Simulation summary

We ran r2SCAN+rVV10 on melt-quenched amorphous Si25.9Ca11.1O63 (remark: a learned potential made the glass) and found that its phonon heat capacity C_v(100 K) in the harmonic approximation is 0.288 J/g·K, its phonon heat capacity C_v(150 K) in the harmonic approximation is 0.439 J/g·K, its phonon heat capacity C_v(200 K) in the harmonic approximation is 0.559 J/g·K, its phonon heat capacity C_v(250 K) in the harmonic approximation is 0.656 J/g·K, its phonon heat capacity C_v(300 K) in the harmonic approximation is 0.734 J/g·K and its phonon heat capacity C_v(400 K) in the harmonic approximation is 0.852 J/g·K.

We ran r2SCAN+rVV10 on melt-quenched amorphous silicon-arsenic-tellurium (15 at.% Si, 21 at.% As and 64 at.% Te) (remark: a learned potential made the glass) and found that its phonon heat capacity C_v(500 K) in the harmonic approximation is 0.241 J/g·K and its phonon heat capacity C_v(600 K) in the harmonic approximation is 0.242 J/g·K.

When melt-quenched amorphous Si18B11.3Ge6O64.8 is calculated with r2SCAN+rVV10 (remark: a learned potential made the glass; the cells have voids), the phonon heat capacity C_v(500 K) in the harmonic approximation is 0.915 J/g·K and the phonon heat capacity C_v(600 K) in the harmonic approximation is 0.978 J/g·K.

We ran r2SCAN+rVV10 on melt-quenched amorphous Nb17.6Si12.8O69.6 (remark: a learned potential made the glass; the cells have voids) and found that its phonon heat capacity C_v(100 K) in the harmonic approximation is 0.218 J/g·K, its phonon heat capacity C_v(150 K) in the harmonic approximation is 0.330 J/g·K, its phonon heat capacity C_v(200 K) in the harmonic approximation is 0.419 J/g·K, its phonon heat capacity C_v(250 K) in the harmonic approximation is 0.489 J/g·K, its phonon heat capacity C_v(300 K) in the harmonic approximation is 0.545 J/g·K and its phonon heat capacity C_v(400 K) in the harmonic approximation is 0.623 J/g·K.

We ran r2SCAN meta-GGA on amorphous cobalt-iron-niobium-boron (56 at.% Co, 22 at.% Fe, 17 at.% Nb and 5 at.% B) (remark: a learned potential made the glass) and found that its phonon heat capacity C_v(100 K) in the harmonic approximation is 0.221 J/g·K, its phonon heat capacity C_v(150 K) in the harmonic approximation is 0.296 J/g·K, its phonon heat capacity C_v(200 K) in the harmonic approximation is 0.335 J/g·K, its phonon heat capacity C_v(250 K) in the harmonic approximation is 0.357 J/g·K, its phonon heat capacity C_v(300 K) in the harmonic approximation is 0.370 J/g·K and its phonon heat capacity C_v(400 K) in the harmonic approximation is 0.384 J/g·K.

When melt-quenched amorphous arsenic-antimony-selenium (17 at.% As, 13 at.% Sb and 70 at.% Se) is calculated with r2SCAN+rVV10 (remark: a learned potential made the glass), the phonon heat capacity C_v(100 K) in the harmonic approximation is 0.218 J/g·K, the phonon heat capacity C_v(150 K) in the harmonic approximation is 0.254 J/g·K, the phonon heat capacity C_v(200 K) in the harmonic approximation is 0.271 J/g·K, the phonon heat capacity C_v(250 K) in the harmonic approximation is 0.280 J/g·K, the phonon heat capacity C_v(300 K) in the harmonic approximation is 0.285 J/g·K and the phonon heat capacity C_v(400 K) in the harmonic approximation is 0.290 J/g·K.

When melt-quenched amorphous Si21Li13.6B6.6O58.8 is calculated with r2SCAN+rVV10 (remark: a learned potential made the glass), the phonon heat capacity C_v(500 K) in the harmonic approximation is 1.16 J/g·K and the phonon heat capacity C_v(600 K) in the harmonic approximation is 1.23 J/g·K.

When melt-quenched amorphous Hf26.8Al9.9O52.5N10.7 is calculated with r2SCAN+rVV10 (remark: a learned potential made the glass), the phonon heat capacity C_v(100 K) in the harmonic approximation is 0.119 J/g·K, the phonon heat capacity C_v(150 K) in the harmonic approximation is 0.181 J/g·K, the phonon heat capacity C_v(200 K) in the harmonic approximation is 0.232 J/g·K, the phonon heat capacity C_v(250 K) in the harmonic approximation is 0.271 J/g·K, the phonon heat capacity C_v(300 K) in the harmonic approximation is 0.301 J/g·K and the phonon heat capacity C_v(400 K) in the harmonic approximation is 0.340 J/g·K.

We ran r2SCAN+rVV10 on amorphous La46Hf40Sc14 oxide (remark: a learned potential made the glass) and found that its phonon heat capacity C_v(100 K) in the harmonic approximation is 0.147 J/g·K, its phonon heat capacity C_v(150 K) in the harmonic approximation is 0.214 J/g·K, its phonon heat capacity C_v(200 K) in the harmonic approximation is 0.262 J/g·K, its phonon heat capacity C_v(250 K) in the harmonic approximation is 0.297 J/g·K, its phonon heat capacity C_v(300 K) in the harmonic approximation is 0.321 J/g·K and its phonon heat capacity C_v(400 K) in the harmonic approximation is 0.350 J/g·K.

We ran r2SCAN+rVV10 on melt-quenched amorphous germanium-arsenic-tellurium-selenium (26 at.% Ge, 28 at.% As, 18 at.% Te and 28 at.% Se) (remark: a learned potential made the glass) and found that its phonon heat capacity C_v(100 K) in the harmonic approximation is 0.206 J/g·K, its phonon heat capacity C_v(150 K) in the harmonic approximation is 0.245 J/g·K, its phonon heat capacity C_v(200 K) in the harmonic approximation is 0.264 J/g·K, its phonon heat capacity C_v(250 K) in the harmonic approximation is 0.274 J/g·K, its phonon heat capacity C_v(300 K) in the harmonic approximation is 0.279 J/g·K and its phonon heat capacity C_v(400 K) in the harmonic approximation is 0.285 J/g·K.

We ran r2SCAN+rVV10 on melt-quenched amorphous Zr20.8Al15.1O64.2 (remark: a learned potential made the glass) and found that its phonon heat capacity C_v(500 K) in the harmonic approximation is 0.653 J/g·K and its phonon heat capacity C_v(600 K) in the harmonic approximation is 0.680 J/g·K.

When amorphous Si87B13 oxide is calculated with r2SCAN+rVV10 (remark: a learned potential made the glass; the cells have voids), the phonon heat capacity C_v(500 K) in the harmonic approximation is 0.991 J/g·K and the phonon heat capacity C_v(600 K) in the harmonic approximation is 1.06 J/g·K.

We ran r2SCAN meta-GGA on amorphous Ni83N17 (remark: a learned potential made the glass; some cells are partly ordered) and found that its phonon heat capacity C_v(500 K) in the harmonic approximation is 0.463 J/g·K and its phonon heat capacity C_v(600 K) in the harmonic approximation is 0.470 J/g·K.

We ran r2SCAN+rVV10 on melt-quenched amorphous Al45.5O27.3N27.3 (remark: a learned potential made the glass) and found that its phonon heat capacity C_v(500 K) in the harmonic approximation is 1.01 J/g·K and its phonon heat capacity C_v(600 K) in the harmonic approximation is 1.06 J/g·K.

We ran r2SCAN+rVV10 on amorphous Si71Li29 oxide (remark: a learned potential made the glass) and found that its phonon heat capacity C_v(100 K) in the harmonic approximation is 0.294 J/g·K, its phonon heat capacity C_v(150 K) in the harmonic approximation is 0.471 J/g·K, its phonon heat capacity C_v(200 K) in the harmonic approximation is 0.619 J/g·K, its phonon heat capacity C_v(250 K) in the harmonic approximation is 0.740 J/g·K, its phonon heat capacity C_v(300 K) in the harmonic approximation is 0.840 J/g·K and its phonon heat capacity C_v(400 K) in the harmonic approximation is 0.989 J/g·K.

When amorphous iron-cobalt-phosphorus (52 at.% Fe, 23 at.% Co and 25 at.% P) is calculated with r2SCAN meta-GGA (remark: a learned potential made the glass), the phonon heat capacity C_v(500 K) in the harmonic approximation is 0.476 J/g·K and the phonon heat capacity C_v(600 K) in the harmonic approximation is 0.482 J/g·K.